When BaTiF6 [Cmme] is calculated with HSE, the average volume per atom is 14.0 Å3/atom.
When ScAl3O6 [P-6m2] is calculated with GGA-PBEsol, the softest optical mode frequency at q = 0 (negative if unstable) is -153.6 1/cm, the direction-averaged optical dielectric constant is 3.750, the directionally averaged long-wavelength refractive index is 1.937 and the double refraction (ne − no) is -0.044.
When MgTiF6 [P-31c] (ε = +3% along [0001], all other strain components zero) is calculated with HSE, the theoretical minimum vertical band gap is 6.969 eV, the E_strained − E_unstrained is 3.114 meV per atom and the uniaxial stress σ (positive in tension) is 3.303 GPa.
When ScTi2Cu4 [I4/mmm] is calculated with r²SCAN, the formation energy from the elements is -0.17 eV per atom.
We ran r²SCAN+rVV10 on Rb3Sc3HfS8 [R-3m] and found that its average electron effective mass is 0.73 m_e.
When ordered TiGe1.5Si0.5 [Pmma] is calculated with r²SCAN, the real dielectric function ε1(633 nm) is 13 and the ε2 at 633 nm is 26.
We ran HSE06+SOC on InP/In0.8125Ga0.1875As0.3125P0.6875 on InP(001) and found that its conduction band offset Ec(second layer) − Ec(first layer) is -0.115 eV, its valence band offset Ev(first layer) − Ev(second layer) is -0.172 eV, its theoretical bandgap of the first layer is 1.384 eV and its theoretical bandgap of the second layer is 1.097 eV.
When Pt2SnBi3 [Pm] is calculated with r²SCAN+rVV10, the net magnetic moment μ is 0.00 μB/atom.
When Sc6AsTe3S2 [C2/m] is calculated with r²SCAN, the bare plasma frequency ωpl is 2.72 eV, the rms Fermi velocity ⟨v_F²⟩^(1/2) is 3.76 ×10⁵ m/s, the ρ0 × λ is 26.4 ×10⁻¹⁶ Ω m², the smallest intraband plasma frequency is 1.57 eV, the plasma frequency along the direction where it is highest is 3.20 eV and the ρλ product along the best axis is 19.6 ×10⁻¹⁶ Ω m².
We ran BLYP on BaLaPt2Zn2 [P-3m1] (remark: doubtful) and found that its density of states within about 0.2 eV of the Fermi energy is 0.650 states/eV per atom.
We ran RPA@r²SCAN on WIr2Co [P4/mmm] and found that its formation energy from the elements is -0.16 eV per atom.
When U2PN2 [P-3m1] is calculated with DFT-LDA, the theoretical energy gap is 0.00 eV.